DFT results

r²SCAN run on rhombohedral FeMnMo (space group R-3m, #166) finished: average Mo Bader charge = 0.28 e, average Mn Bader charge = -0.01 e, average Fe Bader charge = -0.27 e
r²SCAN+rVV10 run on a-In17.5Zn13.2Ga11.9O57.4 (remark: a learned potential made the glass) finished: ρ = 6.105 g cm⁻³, E-modulus = 103.580 GPa, average cation coordination = 4.922, average distance between bonded atoms = 2.046 Å, formation energy per atom = -1.777 eV atom⁻¹
r²SCAN run on orthorhombic Sn2Ta(010) surface (space group Fddd, #70), terminated by Sn over Ta2Sn2 finished: electron work function = 4.12 eV
r²SCAN+rVV10 run on rhombohedral CaTl3Rb3Br8 (space group R-3m, #166) finished: number of 4p electrons per rubidium atom in filled states = 6.0, Rb 4p-band center vs. VBM (occupied states) = -9.50 eV, number of 6s electrons per thallium atom in filled states = 2.0, Tl 6s-band center vs. VBM (occupied states) = -3.25 eV, number of 6p electrons per thallium atom in filled states = 0.8, number of 4p electrons per bromine atom in filled states = 5.6
r²SCAN+rVV10 run on perovskite TiGdO3 finished: mean atomic volume = 11.6 Å³/atom
r²SCAN with HSE06 band edges run on tetragonal Pd2La2O5 (space group P4_2/m, #84), Cl_O defect, Wyckoff site 8k, x = 0.2, y = 0.59, z = 0.24 finished: ZPL (h⁺ capture at q = 0) = 2.12 eV, average phonon energy for hole capture in charge state 0 = 43 meV
HSE06 run on monoclinic MnV3P4O16 (space group Pm, #6) finished: max abs(m) in Mn atomic spheres = 4.03 Bohr magnetons, max abs(m) in V atomic spheres = 1.54 Bohr magnetons
LAK run on ZrPdCuIn (space group F-43m), on the lattice of TiPdCuIn finished: density of electronic states g(E) within roughly 0.2 eV on either side of the Fermi level = 0.347 states/eV per atom, average band velocity magnitude at E_F = 4.900 10⁵ m/s
r²SCAN+rVV10 run on C2H5N11O2 (space group P-1) finished: hole effective mass along a direction 3° from [011] = 22 m_e, hole effective mass along a direction 16° from [11−1] = 44 m_e
HISS run on cubic ZnCoRuTa (space group F-43m, #216) (remark: doubtful) finished: theoretical direct band gap = 0.567 eV
r²SCAN run on orthorhombic AlGaCu2Ca (space group Imm2, #44) finished: L* (CIELAB colour) = 85, color coordinate a* = -5, CIELAB b* = 17, CIELAB chroma = 18
r²SCAN run on half-Heusler IrZrAs (space group F-43m, #216) (remark: signs depend on the cell's orientation) finished: piezoelectric coefficient d14 = 3.7 pC/N